Calculations on C₃₆H₃₀Cl₄O₂P₂Ti [P1̄] with r²SCAN+rVV10 yield a valence-band separation Ev1 − Ev2 of 0.05 eV.

Calculations on the Zn_{Mg} defect in MgZnSe₂ [Pna2₁] (in the growth that favours it most) with r²SCAN+rVV10 with HSE06 band edges yield an E_f(q = +2, EF = E_VBM) of 0.89 eV and an E_f(q = 0, EF = E_VBM) of 0.02 eV.

With r²SCAN+U, we obtain for Co3OF5 [P-1] a stiffness matrix element C44 of 43.4 GPa, a stiffness matrix element C55 of 52.5 GPa, a stiffness matrix element C66 of 72.2 GPa, a stiffness matrix element C14 of 8.1 GPa, a stiffness matrix element C15 of -21.8 GPa and a stiffness matrix element C16 of -1.6 GPa.

Calculations on conduction electrons in P₂Te₂O₉ [Cc] with HSE06 + SOC (remark: The electrons are so heavy that they may hop rather than move in bands, which the calculation assumes) yield a Seebeck coefficient S at T = 600 K and doping concentration 1e+18 cm⁻³ of -756 uV/K, a Seebeck coefficient S at T = 600 K and doping concentration 1e+19 cm⁻³ of -558 uV/K, a Seebeck coefficient S at T = 600 K and doping concentration 1e+20 cm⁻³ of -360 uV/K and a Seebeck coefficient S at T = 600 K and doping concentration 1e+21 cm⁻³ of -164 uV/K.

With r²SCAN-L, we obtain for K₄Ge(P₂S₆)₂ [C2/c] a formation energy from the elements of -0.7 eV per atom.

Calculations on CaBi₂InO₆ [R3] with DFT (r2SCAN) yield a formation energy from the elements of -1.7 eV per atom.

With DFT (r2SCAN), we obtain for Ba₂AuScO₄ [P4/mmm] an O 2p orbital occupancy per atom of 5.2 and an occupied O 2p band center relative to the valence band maximum of -1.99 eV.

Calculations on Y₃SbO₃ [Pnma] with DFT (r2SCAN) yield a formation energy with respect to competing phases of 46 meV/atom.

Calculations on CoPdIrO₆ [P3̄1c] with r²SCAN+U yield a magnitude of ms(Co) with SOC of 2.52 μB, a magnitude of ms(Ir) with SOC of 0.89 μB, a magnitude of ms(O) with SOC of 0.17 μB and a net μ_spin (SOC) of 0.26 μB per formula unit.

With r²SCAN+rVV10 shifted to the HSE06 gap, we obtain for NpSe₂Cl₂ [C2/m] a calculated absorption onset energy minus bandgap of 0.03 eV, a direct-transition absorption onset at α = 10 × 10⁴ cm⁻¹ of 1.37 eV, a direct contribution to the absorption coefficient at 589 nm of 7.5 per μm and an ideal solar cell efficiency η (thickness L = 0.5 μm, direct absorption) of 32.4 %.

With hybrid DFT (HSE06), we obtain for Sc₂S₃ (scandium(III) sulfide) [Fddd] (+2.4% biaxial strain in the (001) plane) a calculated E_gap of 2.0 eV. Experimentally, unstrained Sc2S3 (Fddd) has a band gap of 2.8 eV.

Calculations on PdPtZnGa [F-43m] with DFT (r2SCAN) yield an absorption cross section per particle volume (C_abs/V) for a small sphere immersed in water, 400 to 700 nm of 34 μm²/μm³ and an absorption cross section per particle volume (C_abs/V) for a small sphere immersed in water, 700 to 1350 nm of 2.4 μm²/μm³.

Calculations on K2YHf2O2N3 [R-3m] with DFT (r2SCAN) yield an atomic volume of 15 Å^3/atom.

With DFT (r2SCAN), we obtain for Ti₄AsPN₂ [P6̄m2] a stiffness matrix element C11 of 329 GPa, a stiffness matrix element C12 of 115 GPa, a stiffness matrix element C13 of 134 GPa, a stiffness matrix element C33 of 382 GPa and a stiffness matrix element C44 of 171 GPa.

With DFT (r2SCAN), we obtain for NbMo₁₅ [Pm3̄m] a formation energy from the elements of 0.0 eV per atom.

Calculations on P63/mmc Zr3Al3C5(0001) on F-43m BP(111)B with r²SCAN+rVV10 yield a shortest distance across the interface of 2.39 Å and a potential step due to the interface dipole of -1.49 eV.

With r²SCAN+rVV10, we obtain for LaSn₃Se₆ [P2₁/m] a La 5d orbital occupancy per atom of 1.8, a La 4f orbital occupancy per atom of 0.2, an occupied La 4f band center relative to the Fermi level of -1.99 eV, a Sn 5s orbital occupancy per atom of 1.6, an occupied Sn 5s band center relative to the Fermi level of -6.77 eV and a Sn 5p orbital occupancy per atom of 1.9.

Calculations on SrBi₂Ta₂O₉(100) grown on CaMg₂Bi₂(0001) with r²SCAN+rVV10 yield a separation work of 1.37 J/m² and a shortest distance across the interface of 1.95 Å.

With r²SCAN+rVV10, we obtain for C₁₈H₄₆Cl₂N₂O₂Si₂ [P1̄] a formation energy from the elements of -0.3 eV per atom.

With DFT (r2SCAN), we obtain for As substituting for Ge in V6AlGe [Pm-3] (1 in 4) a unit-cell parameter a of 4.756 Å, a ⟨d⟩ from the doped site to its 12 NNs of 2.650 Å and a relative change in mean atomic volume of -0.209 %.

With r²SCAN+rVV10, we obtain for Ho(101̄0) grown on PtSi(011) a separation work of 4.13 J/m², a shortest distance across the interface of 2.84 Å and a contact potential difference Φ(Ho) − Φ(PtSi) of -1.48 eV.

Calculations on LaMg₉Al₃ [C2/m] with DFT (r2SCAN) yield a color coordinate L* of 90, a CIE a* of 0.00, a b* value of 2 and a CIE 1976 a,b chroma of 2.

Calculations on TiIr₃(100) grown on PtSn(101̄0) with r²SCAN+rVV10 yield a separation work of 3.10 J/m², a shortest distance across the interface of 2.59 Å and a contact potential difference Φ(TiIr₃) − Φ(PtSn) of 0.61 eV.

With PBE0, we obtain for skutterudite rhodium triarsenide a calculated direct band gap of 0.64 eV.

With DFT (r2SCAN), we obtain for YbCd₃O₄ [Cmmm] an interband ε2 at 3 eV of 0.42 and an interband ε2 at 5 eV of 3.8.

With DFT (r2SCAN), we obtain for Al₆WO₁₂ [P1̄] (temperature: 300) a max. principal κL (300 K, BTE, r2SCAN) of 12.61 W/(m·K), an isotopically pure average lattice thermal conductivity at 300 K (r2SCAN, BTE) of 8.95 W/(m·K), a 4ph scattering rate Γ_4ph normalised by the total rate for heat-carrying modes at 300 K (BTE with r2SCAN force constants) of 3.6 %, a phonon MFP at 50% of cumulative κL at 300 K from the Boltzmann transport equation with r2SCAN of 54.7 nm, an a-axis lattice thermal conductivity at 300 K (r2SCAN, phonon BTE) of 8.17 W/(m·K) and a lattice contribution to the thermal conductivity along b at 300 K (Boltzmann transport, r2SCAN meta-GGA) of 12.60 W/(m·K).

With r²SCAN+rVV10, we obtain for CuAu₂GeTe₄ [I4̄] an electric field gradient Vzz at Cu of -0.87 ×10²¹ V/m², an EFG asymmetry parameter η at the Cu site of 0.00, a magnitude of e²qQ/h at the Cu site of 4.63 MHz, a highest Cu NQR frequency of 2.32 MHz and an electric field gradient Vzz at Te of 36.9 ×10²¹ V/m².

Calculations on InGaCr2O6 [R3] with r²SCAN+U and HSE06 yield an electronic part of the relative permittivity (εel) of 4.60, an ε0 − ε∞ of 7.23, an optical index n of 2.15, a birefringence magnitude of 0.021, an electronic zero-frequency reflectivity R(0) of 0.133 and an electronic contribution to the polarizability of 13.5 Å³ per formula unit.

Calculations on Ca₂(O₂)F₂ [C2/m] (at 300 K) with DFT (r2SCAN) yield a κL,a of 9.8 W/(m·K), a lattice contribution to the b-axis thermal conductivity of 9.8 W/(m·K) and a κ_lat (c axis) of 8.7 W/(m·K).

Calculations on Ga2Ge2O7 [C2/m] with DFT (r2SCAN) yield a stiffness matrix element C11 of 281 GPa, a stiffness matrix element C12 of 164 GPa, a stiffness matrix element C13 of 137 GPa, a stiffness matrix element C22 of 218 GPa, a stiffness matrix element C23 of 111 GPa and a stiffness matrix element C33 of 276 GPa.

Calculations on Be4PoTe3 [P-43m] with HSE06+D3 yield a calculated E_gap of 2.0 eV.

Calculations on ZrSbS₄ [C2/m] with r²SCAN+rVV10 yield a density of states at the Fermi level of 0.32 per eV per atom.